Computed values

PET-OMAD-S (machine-learned potential) predicts that MgZn₃Se₃Te in Pmm2 has a cell volume V of 197.5 Å³ and a number of formula units Z of 1.
r2SCAN+rVV10 predicts that Pb₄La₂O₇ in P-1 has a cell volume V of 504.9 Å³ and a number of formula units Z of 2.